DFT results

According to r²SCAN, monoclinic Be6NbO7(BO3) (P2, No. 3) has an energy of formation of -2.86 eV/atom. At the GGA-PBEsol level, tetragonal K2LiS (P4/nmm, No. 129) shows an energy of formation of -0.89 eV/atom. According to r²SCAN, hexagonal Th3Mg2Si3 (P63/mcm, No. 193) has an energy of formation of -0.41 eV/atom. At the r²SCAN level, rhombohedral Ca3Mg3W2O12 (R3, No. 146) shows an energy of formation of -2.91 eV/atom. At the r²SCAN level, rhombohedral CaHgO2 (R-3m, No. 166) shows an energy of formation of -1.92 eV/atom. According to r²SCAN, Eu2Sc5O9 (C2/m) has an energy of formation of -3.58 eV/atom. At the r2SCAN+rVV10 level, cubic La3InI3 (Pm-3m, No. 221) shows an energy of formation of -1.27 eV/atom. According to r²SCAN, H-phase Ti2CAl has an energy of formation of -0.83 eV/atom. At the PET-OMAD-S (machine-learned potential) level, trigonal AuAg2In (P-3m1, No. 164) shows an energy of formation of 0.02 eV/atom. At the r2SCAN+rVV10 level, orthorhombic CsYZnSe3 (Cmcm, No. 63) shows an energy of formation of -1.66 eV/atom. At the r2SCAN+rVV10 level, cubic Ca3AsI3 (I4132, No. 214) shows an energy of formation of -1.76 eV/atom. At the HSE06 level, tetragonal Rb2AuGaF6 (I4/mmm, No. 139) shows an energy of formation of -2.39 eV/atom. At the r²SCAN level, K2Sn2O3 (R32) shows an energy of formation of -1.58 eV/atom. At the r2SCAN+rVV10 level, monoclinic Li3Ag9Au4Te8 (C2, No. 5) shows an energy of formation of -0.27 eV/atom. At the r2SCAN+U level, CoVO4 (R-3) shows an energy of formation of -1.73 eV/atom. At the r2SCAN+rVV10 level, CsCl-type UBi shows an energy of formation of -0.25 eV/atom. Experiment gives UBi (Fm-3m) a formation enthalpy of -73.6 kJ/mol (298 K).